Sr2Ir4ZnGa3 (space group P-4m2)
functional: r2SCAN
imaginary part of the interband dielectric function at 3 eV: 13
imaginary part of the interband dielectric function at 5 eV: 4.8

HfWZn4 (space group F-43m, cubic)
functional: r2SCAN
imaginary part of the interband dielectric function at 0.5 eV: 63
imaginary part of the interband dielectric function at 0.75 eV: 49
imaginary part of the interband dielectric function at 1 eV: 52
imaginary part of the interband dielectric function at 1.25 eV: 27
imaginary part of the interband dielectric function at 1.5 eV: 17
imaginary part of the interband dielectric function at 2 eV: 18

Sc4SnC2Te (space group P-6m2, hexagonal)
functional: r2SCAN
imaginary part of the interband dielectric function at 0.5 eV: 4.2
imaginary part of the interband dielectric function at 0.75 eV: 10
imaginary part of the interband dielectric function at 1 eV: 21
imaginary part of the interband dielectric function at 1.25 eV: 25
imaginary part of the interband dielectric function at 1.5 eV: 15
imaginary part of the interband dielectric function at 2 eV: 14

SrPdBi (space group Pnma, orthorhombic)
functional: r2SCAN+rVV10
imaginary part of the interband dielectric function at 3 eV: 12
imaginary part of the interband dielectric function at 5 eV: 5.5

Sr2Ir3Sb4 (space group Fmmm, orthorhombic)
functional: r2SCAN
imaginary part of the interband dielectric function at 0.5 eV: 9.7
imaginary part of the interband dielectric function at 0.75 eV: 12
imaginary part of the interband dielectric function at 1 eV: 12
imaginary part of the interband dielectric function at 1.25 eV: 18
imaginary part of the interband dielectric function at 1.5 eV: 17
imaginary part of the interband dielectric function at 2 eV: 19

LaSiBi (space group Cmcm, orthorhombic)
functional: r2SCAN+rVV10
imaginary part of the interband dielectric function at 3 eV: 13
imaginary part of the interband dielectric function at 5 eV: 9.1

Ta5RuPt4 (space group P4/mmm, tetragonal)
functional: r2SCAN
imaginary part of the interband dielectric function at 3 eV: 14
imaginary part of the interband dielectric function at 5 eV: 12

Ni2Zn3Si (space group Fd-3m)
functional: r2SCAN
imaginary part of the interband dielectric function at 3 eV: 15
imaginary part of the interband dielectric function at 5 eV: 8.6

TiNbAuAl (space group Pmmm, orthorhombic)
functional: r2SCAN
imaginary part of the interband dielectric function at 3 eV: 14
imaginary part of the interband dielectric function at 5 eV: 7.5

LuCuSn (space group P63mc)
functional: r2SCAN
imaginary part of the interband dielectric function at 0.5 eV: 2.7
imaginary part of the interband dielectric function at 0.75 eV: 1.3
imaginary part of the interband dielectric function at 1 eV: 14
imaginary part of the interband dielectric function at 1.25 eV: 17
imaginary part of the interband dielectric function at 1.5 eV: 13
imaginary part of the interband dielectric function at 2 eV: 37

Pd2AgTl (space group P4/mmm)
functional: r2SCAN
imaginary part of the interband dielectric function at 3 eV: 9.1
imaginary part of the interband dielectric function at 5 eV: 5.5

AgZr2S4 (space group Fd-3m, cubic)
functional: r2SCAN
imaginary part of the interband dielectric function at 3 eV: 9.4
imaginary part of the interband dielectric function at 5 eV: 6.6

Sc3Cu6Ga5 (space group Immm, orthorhombic)
functional: r2SCAN
imaginary part of the interband dielectric function at 0.5 eV: 87
imaginary part of the interband dielectric function at 0.75 eV: 51
imaginary part of the interband dielectric function at 1 eV: 40
imaginary part of the interband dielectric function at 1.25 eV: 29
imaginary part of the interband dielectric function at 1.5 eV: 23
imaginary part of the interband dielectric function at 2 eV: 14

La6YMg5 (space group Cmmm)
functional: r2SCAN
imaginary part of the interband dielectric function at 0.5 eV: 71
imaginary part of the interband dielectric function at 0.75 eV: 46
imaginary part of the interband dielectric function at 1 eV: 36
imaginary part of the interband dielectric function at 1.25 eV: 35
imaginary part of the interband dielectric function at 1.5 eV: 29
imaginary part of the interband dielectric function at 2 eV: 17

Mg14GaBi (space group P-6m2)
functional: r2SCAN
imaginary part of the interband dielectric function at 3 eV: 4.9
imaginary part of the interband dielectric function at 5 eV: 0.96

TiMnAs (space group P-62m, hexagonal)
functional: r2SCAN
imaginary part of the interband dielectric function at 3 eV: 12
imaginary part of the interband dielectric function at 5 eV: 8.7